Computed values

[DFT (r2SCAN)] Ba3SrMg2Ir2O12 (Pn-3m, no. 224): cell volume V = 518.0 Å³, number of formula units Z = 2, volume per atom = 12.95 Å³
[DFT (r2SCAN)] B20 PdAl: cell volume V (Z = 4) = 115.1 Å³, volume per atom = 14.39 Å³
[DFT (r2SCAN)] KCaIrH6 (P3m1, no. 156): cell volume V = 118.6 Å³, number of formula units Z = 1
[r2SCANh] CdSnZn2Te4 (I-4, no. 82): conventional cell volume = 543.4 Å³, number of formula units Z = 2
[DFT (r2SCAN)] KSrB12 (Fm-3m): volume of the conventional unit cell (56 atoms) = 591.4 Å³, volume per atom = 10.56 Å³
[DFT (r2SCAN)] FeIn2Si (Cm, no. 8): volume of the unit cell (Z = 16) = 1204 Å³, volume per atom = 18.81 Å³
[DFT (r2SCAN)] CrP2 (P63/mmc, no. 194): volume of the unit cell = 86.53 Å³, number of formula units Z = 2
[DFT (PBEsol)] PbGe3C2 (P3m1, no. 156): unit cell volume = 106.3 Å³, number of formula units Z = 1
[DFT (PBEsol)] Hf2N (Pnnm, no. 58): volume of the unit cell (Z = 2) = 90.22 Å³, volume per atom = 15.04 Å³
[DFT (r2SCAN)] BaPdAl3 (Cmcm, no. 63): unit cell volume (Z = 4) = 446.4 Å³
[DFT (r2SCAN)] LaCu11Ga (C2/m, no. 12): unit cell volume = 353.3 Å³, number of formula units Z = 2
[DFT (r2SCAN)] Zn2InVO6 (C2/c): volume of the unit cell = 492.8 Å³, number of formula units Z = 4
[r2SCAN+rVV10] B1 GdAs: unit cell volume (Z = 4) = 201.4 Å³
[AM05] ZrN (P63/mmc): cell volume = 47.12 Å³, number of atoms in the cell = 4
[hybrid DFT (HSE06)] Fe2PtAlC (P4/mmm, no. 123) (remark: doubtful): unit cell volume = 61.77 Å³, number of formula units Z = 1
[hybrid DFT (HSE06)] SrSn2 (P-3m1, no. 164): unit cell volume (3 atoms) = 99.37 Å³